DFT results

Crystal & Space group & Theory & Result \\
\hline
BeN$_4$Si$_2$Zn & I$\bar{4}$ & DFT-r2SCAN & crystal density 4.18 g/cm³; ΔE vs. competing phases 51 meV/atom; cohesion energy 5.35 eV per atom \\
AlAsTe$_2$ & R3m & DFT-PBEsol & crystal density 5.881 g/cm³; average distance from each atom to its closest neighbor 2.819 Å; length of lattice vector a 3.934 Å; unit-cell parameter c 22.57 Å; mean distance d$_{avg}$ of the 6 nearest atoms from the Al site 2.931 Å \\
Ba3YMnS6 & R-3c & r2SCAN+rVV10 & crystal density 4.43 g/cm³ \\
strontium disulfide & I4/mcm & r2SCAN+rVV10 & crystal density 3.55 g/cm³; ΔE vs. competing phases 3 meV/atom; cohesion energy 4.34 eV per atom \\